Simulation summary

At the an optimally tuned hybrid with spin-orbit coupling level, rhombohedral rubidium calcium chloride (space group R-3c) shows a computed band gap of 9.02 eV.
According to r²SCAN, CaAgAs (space group Pnma) has a computed band gap of 0.21 eV.
According to HSE06, trigonal ordered AlP0.5As0.5 (space group P3m1) (+3.6% biaxial strain in the (0001) plane) has a computed band gap of 2.00 eV.
According to DD-RSH-CAM with spin-orbit coupling, monoclinic In3ICl2 (space group C2/m) has a computed band gap of 1.56 eV.
According to HSE06, orthorhombic NaNiF4 (space group Cmc21) has a computed band gap of 1.91 eV.
At the LDA level, cubic Mg2Zn (space group Fm-3m) shows a computed band gap of 0.00 eV.
According to optB88-vdW, trigonal CaAl2Ga2 (space group P-3m1) (on the lattice of CaAl2Si2) has a computed band gap of 0.00 eV.
At the HSE06 level, orthorhombic Ta4O7Cl5 (space group Cmmm) shows a computed band gap of 1.75 eV.
According to r²SCAN, cubic ordered K0.25Na0.75H (space group Pm-3m) has a computed band gap of 3.48 eV.
At the HSE06@PBE level, tetragonal ordered Ga0.25Al0.75Sb (space group I-42m) shows a computed band gap of 1.38 eV.
According to HSE06, rhombohedral cesium hexafluoroniobate (space group R-3) has a computed band gap of 7.67 eV.
At the r²SCAN level, hexagonal BaPbTeO6 (space group P-6c2) shows a computed band gap of 2.28 eV.